Crystal & Symmetry & System & Method & Result \\
\hline
edgarbaileyite (Hg$_6$O$_7$Si$_2$) & - & calculated at 300 K & DFT (r2SCAN) & grain-interior phonon thermal conductivity parallel to a at 100 nm grain size 2.2 W m⁻¹ K⁻¹; intragrain lattice thermal conductivity along b for a grain size of 100 nm 0.73 W m⁻¹ K⁻¹; κ$_L$ along c in a single 100 nm grain 0.69 W m⁻¹ K⁻¹ \\
Ru$_3$Ta$_2$Y & P4/mmm, no. 123 & - & optB88-vdW & electronic density of states near the Fermi level (within about 0.2 eV) 0.729 states/eV per atom \\
monolayer PtS2 on Ir(110) & - & - & r²SCAN+rVV10 & energy per unit area to separate the interface into unrelaxed slabs 2.327 J m⁻²; interlayer distance 2.035 Å; WF of the contact 4.839 eV \\
L12 MnNi$_3$ & Pm-3m, no. 221 & (001) in-plane biaxial strain of +1.6%, no out-of-plane cell relaxation & DFT (r2SCAN) & lowest q = 0 optical phonon frequency ν$_{opt}$ (minus sign if imaginary) 200.6 cm⁻¹ \\